Simulation summary

Rh2CoAl (space group Fm-3m) was studied in r²SCAN, where its atomization energy per atom equals 5.34 eV/atom and its theoretical density equals 9.32 g/cc.
K4GeSiSe6 (space group P1) was studied in r2SCAN+rVV10 shifted to the HSE06 gap, where its refractive index n (λ → ∞) equals 2.09, its high-frequency dielectric constant ε_∞ equals 4.35, its refractive index at 589 nm equals 2.19, its birefringence in the long-wavelength limit equals 0.116, its optical anisotropy Δn (589 nm) equals 0.133 and its Abbe number equals 13.
BaCaNi (space group P21/m) (uniaxially strained by +1% along [100]) was studied in GAM, where its min. optical phonon freq. at Γ (imag. as negative) equals 51.02 cm^-1.
Within r²SCAN, samarium oxysulfide (space group P-3m1) is found to have a high-frequency dielectric constant ε_∞ of 4.85, an ionic dielectric constant of 8.46, an optical refractive index of 2.20, a birefringence magnitude of 0.005, a R (below E_g) of 0.141 and an electronic part of the polarisability (α_el) of 11.9 Å³ per formula unit.
Within GGA-PBEsol, BaCaAg4S4 (space group C2/m) (remark: without LO-TO splitting) is found to have a maximum zone-center phonon frequency (no LO-TO splitting) of 279 cm^-1.
K2ZnP4O12 (space group Cc) was studied in r²SCAN, where its spontaneous polarization equals 2.8 μC/cm², its switching energy barrier ΔE (upper limit) equals 12.1 meV/atom, its upper limit on the depth of the polar energy well equals 12.1 meV/atom, its intrinsic coercive field E_c (upper bound) equals 79.7 MV/cm and its E_nonpolar − E_polar equals 12.1 meV/atom.
Within r2SCAN+rVV10, AlVS4 (space group I222) is found to have a formation enthalpy of -0.9 eV/atom.
Within SevenNet-0 (machine-learned potential), Ga6P2As3Sb (space group P-4m2) is found to have a min. optical phonon freq. at Γ (imag. as negative) of 41.34 cm^-1.
Na3Ce2CdS6 (space group C2/m) was studied in r²SCAN, where its volume per atom equals 23 Å^3/atom.
The (101) face of Tm2Mn3Si5 (space group P4/mnc) (Tm2Si2-terminated, with 2 Si beneath) was studied in r²SCAN (remark: 4f moments left out), where its sphere-integrated magnetic moment of the topmost manganese atoms equals 2.88 μ_B.
BaAl4Te7 (space group Pc) was studied in r2SCAN+rVV10, where its second-order elastic constant C46 equals -0.1 GPa.
Within MACE-MPA-0 (machine-learned potential), TiTaGaC (space group P-3m1) ((0001)-plane biaxial strain: -3%) (remark: without LO-TO splitting) is found to have a maximum zone-center phonon frequency (no LO-TO splitting) of 613 cm^-1.
Within r²SCAN, the (100) face of KNOF2 (space group Pnma) (terminated by 2 F, with K beneath) is found to have a vertical relaxation of surface fluorine (negative towards the centre of the slab) of -0.19 angstrom.
Within r2SCAN+rVV10, diyttrium carbide (space group P-3m1) is found to have a maximum integrated spin magnetization within an atomic sphere of 0.07 μ_B.
The complex formed by substitutional phosphorus on the silicon site and the nitrogen interstitial in 4H-silicon carbide (space group P63mc) was studied in HSE06 (remark: N_i can rearrange into a lower defect), where its E_bind for (P_Si–N_i)[+2] from P_Si[+1] + N_i[+1] (positive = bound) equals -0.25 eV, its E_bind for (P_Si–N_i)[+1] from P_Si[+1] + N_i[0] (positive = bound) equals 0.50 eV and its E_bind for (P_Si–N_i)[0] from P_Si[+1] + N_i[-1] (positive = bound) equals 1.03 eV.
Within r2SCAN+rVV10, LaAlTe3 (space group C2/m) (at 600 kelvin) is found to have a lattice component of thermal conductivity (κ_l) of 0.84 W/m·K, a phonon thermal conductivity of the isotopically pure crystal of 0.84 W/m·K, a phonon thermal conductivity κ_ph in grains of size 100 nm of 0.69 W/m·K, a lattice contribution to the thermal diffusivity of 0.67 mm²/s, a volumetric specific heat at constant volume of 1.25 MJ/(m³ K) and a heat-capacity-weighted relative anharmonic linewidth (% of phonon frequency) of 4.6.